DFT results

When SrPd4In8 [I4/mmm] is calculated with r²SCAN, the field gradient Vzz (Sr) is 2.56 ×10²¹ V/m², the field gradient's asymmetry (Sr) is 0.00, the quadrupole coupling size (Sr) is 18.9 MHz, the highest NQR line (Sr) is 3.15 MHz, the field gradient Vzz (Pd) is -4.07 ×10²¹ V/m² and the field gradient's asymmetry (Pd) is 0.02. We ran r²SCAN on Sn2Mn6ScGe4 [P6/mmm, hexagonal] and found that its mean Bader charge (Sc) is 1.54 e, its mean Bader charge (Mn) is 0.22 e, its mean Bader charge (Sn) is -0.27 e and its mean Bader charge (Ge) is -0.57 e. When Tl2Te3 [C2/c, monoclinic] is calculated with r2SCAN+rVV10, the elastic constant (C44) is 8.2 GPa, the elastic constant (C55) is 13.5 GPa, the elastic constant (C66) is 10.0 GPa, the elastic constant (C15) is -2.7 GPa, the elastic constant (C25) is 0.2 GPa and the elastic constant (C35) is -1.3 GPa. We ran r²SCAN on Mg4LaSr3 [P4/mmm, tetragonal] (remark: metallic, and in good metals electrons carry most of the heat) and found that its bulk over shear modulus is 1.62, its longitudinal sound speed is 3.78 km/s, its transverse sound speed is 2.20 km/s, its mean sound speed is 2.44 km/s, its Debye temperature is 221 K and its minimum lattice thermal conductivity is 0.42 W/(m K). When FeAsP [Pmn21] is calculated with r²SCAN, the electron density of states mass is 2.2 m_e, the effective density of conduction states at 300 K is 8.3e+19 per cm³, the distance to the next conduction band is 0.32 eV, the hole mass is 1.5 m_e, the hole density of states mass is 2.4 m_e and the effective density of valence states at 300 K is 9.5e+19 per cm³. We ran r²SCAN on ReBa2LiN4 [P2_1/m, monoclinic] and found that its elastic constant (C46) is 4.8 GPa. When KHoS2(10-14)/PbS(110) is calculated with r2SCAN+rVV10, the work of separation is 0.51 J/m², the shortest distance across is 2.84 Å and the interface dipole is -0.41 eV. We ran r2SCAN + SOC on electrons in Y2GeO5 [P21/c] and found that its Seebeck coefficient at 600 K (doping 1e+18 per cm³) is -495 μV/K, its Seebeck coefficient at 600 K (doping 1e+19 per cm³) is -300 μV/K and its Seebeck coefficient at 600 K (doping 1e+20 per cm³) is -126 μV/K. We ran r2SCAN+rVV10 shifted to the HSE06 gap on C15H14N2O2S [P-1, triclinic] and found that its refractive index at long wavelengths is 1.84, its electronic permittivity is 3.39, its refractive index at 589 nm is 1.92, its birefringence at long wavelengths is 0.410, its birefringence at 589 nm is 0.507 and its Abbe number is 12. We ran r2SCAN+rVV10 on Mo6YTe8 [R-3, rhombohedral] and found that its electrons per atom (filled shells, Y 4d) is 1.9, its electrons per atom (filled shells, Mo 4d) is 5.3, its band centre from the Fermi level (filled shells, Mo 4d) is -2.41 eV, its electrons per atom (filled shells, Te 5s) is 1.7, its band centre from the Fermi level (filled shells, Te 5s) is -11.66 eV and its electrons per atom (filled shells, Te 5p) is 4.3. We ran r2SCAN + SOC on NiAs-type FeSb [P6_3/mmc, hexagonal] and found that its orbital moments (spins along c, Fe) is 0.095 μB. When Pu3MgK4O12 [Im-3m, cubic] is calculated with r2SCAN+U, the sizes of spin moments (with spin-orbit coupling, Pu) is 1.85 μB, the sizes of spin moments (with spin-orbit coupling, O) is 0.10 μB and the net spin moment (with spin-orbit coupling) is 5.67 μB per formula unit.